{"compound": "Ca₂SnPBr₃", "space_group": "P4/mmm", "method": "PBEsol", "cell volume (7 atoms) [Å³]": 200.0}